According to r2SCAN meta-GGA, LiInNb3Cl9 (space group P-1) has a mean energy of the filled chlorine 3p states measured from the valence band edge of -4.47 eV. At the r²SCAN+rVV10 level, Cs2ThBr8 (space group C2/m) shows a mean energy of the filled bromine 4p states measured from the valence band edge of -1.48 eV. At the r²SCAN+rVV10 level, RbK2UTe4 (space group P2/m) shows a mean energy of the filled uranium 5f states measured from the valence band edge of -0.90 eV, a Te 5s PDOS per atom integrated over occupied states of 1.7, a mean energy of the filled tellurium 5s states measured from the valence band edge of -9.91 eV, a Te 5p PDOS per atom integrated over occupied states of 4.7 and a mean energy of the filled tellurium 5p states measured from the valence band edge of -1.44 eV. According to r²SCAN+rVV10, Rb3Li2PbCl9 (space group P-3m1) has a mean energy of the filled chlorine 3p states measured from the valence band edge of -1.60 eV. According to r2SCAN meta-GGA, Na2Cr2USe6 (space group C2/m) has a mean energy of the filled selenium 4p states measured from the valence band edge of -2.84 eV. At the r²SCAN+U level, NaAgNpCl6 (space group P-31c) shows a mean energy of the filled chlorine 3p states measured from the valence band edge of -2.15 eV. At the r²SCAN+U+rVV10 level, KSn2VBr8 (space group P-1) shows a mean energy of the filled vanadium 3d states measured from the valence band edge of -1.80 eV, a Br 4p PDOS per atom integrated over occupied states of 5.4 and a mean energy of the filled bromine 4p states measured from the valence band edge of -2.07 eV. At the r²SCAN+rVV10 level, Mg2In2SeS4 (space group P-3m1) shows a mean energy of the filled sulfur 3p states measured from the valence band edge of -2.98 eV. At the r²SCAN+U level, KAg2NpCl8 (space group P-1) shows a mean energy of the filled neptunium 5f states measured from the valence band edge of -1.50 eV, a Cl 3p PDOS per atom integrated over occupied states of 5.4 and a mean energy of the filled chlorine 3p states measured from the valence band edge of -2.40 eV. According to r²SCAN+rVV10, GaTeSe2 (space group P1) has a mean energy of the filled tellurium 5p states measured from the valence band edge of -3.33 eV, a Se 4p PDOS per atom integrated over occupied states of 4.4 and a mean energy of the filled selenium 4p states measured from the valence band edge of -3.09 eV. At the r²SCAN+rVV10 level, Na2Ca3PaTe6 (space group C2/m) shows a mean energy of the filled tellurium 5p states measured from the valence band edge of -2.28 eV. According to r²SCAN+rVV10, RbPbIBr2 (space group P4/mbm) has a mean energy of the filled iodine 5p states measured from the valence band edge of -2.05 eV, a Br 4p PDOS per atom integrated over occupied states of 5.5 and a mean energy of the filled bromine 4p states measured from the valence band edge of -2.27 eV. At the r²SCAN+rVV10 level, CsNd2CuSe4 (space group Cmcm) shows a mean energy of the filled selenium 4p states measured from the valence band edge of -2.56 eV. At the r²SCAN+rVV10 level, GeTe (space group Cmcm) shows a mean energy of the filled tellurium 5p states measured from the valence band edge of -3.09 eV. At the r²SCAN+rVV10 level, LaSbTe (space group Pnma) shows a mean energy of the filled antimony 5p states measured from the valence band edge of -2.59 eV, a Te 5s PDOS per atom integrated over occupied states of 1.7, a mean energy of the filled tellurium 5s states measured from the valence band edge of -10.96 eV, a Te 5p PDOS per atom integrated over occupied states of 4.4 and a mean energy of the filled tellurium 5p states measured from the valence band edge of -2.52 eV.